With SevenNet-0 (machine-learned potential), we obtain for Pt2Ag (Cmmm, orthorhombic) a conventional cell volume of 195.9 Å³, a number of atoms in the cell of 12 and a volume per atom of 16.32 Å³.
With DFT (LDA), we obtain for MnInV2O8 (C2/m, monoclinic) a conventional cell volume of 289.5 Å³ and a number of atoms in the cell of 24.
With DFT-PBE, we obtain for ordered Hf0.5Ti0.5O2 (P-421m, tetragonal) a conventional cell volume of 139.4 Å³ and a number of atoms in the cell of 12.
Calculations on NbReS3Te (P3m1, trigonal) with DFT (LDA) yield a conventional cell volume of 110.0 Å³ and a number of formula units Z of 1.
Calculations on TiSiSb (P4/nmm) with PET-OMAD-S (machine-learned potential) yield a conventional cell volume (Z = 2) of 105.0 Å³.
Calculations on Ca2CdN2 (I4/mmm, tetragonal) with DFT-r2SCAN yield a conventional cell volume (Z = 2) of 172.3 Å³.
With rev-vdW-DF2, we obtain for Ca2AsPS6 (R3, rhombohedral) a conventional cell volume (hexagonal axes, Z = 3) of 720.4 Å³ and a volume per atom of 24.01 Å³.
With revTPSS, we obtain for cobalt(II) orthosilicate (Pnma, orthorhombic) a conventional cell volume (Z = 4) of 293.7 Å³.